First-principles data

[DFT (r2SCAN)] Cu3Y3O8 [P21]: total magnetic moment per formula unit = 0.00 μB
[hybrid DFT (HSE06)] TiNa2N2 [I-42d]: total magnetic moment per formula unit = 0.00 μB
[r²SCAN+rVV10] InRbO2 [R-3m]: total magnetic moment per formula unit = 0.00 μB
[DFT (r2SCAN)] Ca2Ge7O16 [P-4b2]: total magnetic moment per formula unit = 0.00 μB
[r²SCAN+U] tungsten trifluoride [R-3]: total magnetic moment per formula unit = 0.00 μB
[r²SCAN+rVV10] Na2GeN2 [C2/c]: total magnetic moment per formula unit = 0.00 μB
[r²SCAN+rVV10] PrLaCl6 [P-6] (remark: 4f moments left out): total magnetic moment per formula unit = 0.00 μB
[DFT (r2SCAN)] AlThSi [P-6m2]: total magnetic moment per formula unit = 0.00 μB
[r²SCAN+D4] gallium germanium telluride [R-3m]: total magnetic moment per formula unit = 0.00 μB
[B3LYP] YCo3B2 [P6/mmm] (remark: in its own antiferromagnetic order): total magnetic moment per formula unit = 0.00 μB
[r²SCAN+rVV10] RhMg2 [I4/mmm]: total magnetic moment per formula unit = 0.00 μB
[DFT (r2SCAN)] MnFeAl4 [P4/mmm]: total magnetic moment per formula unit = 0.00 μB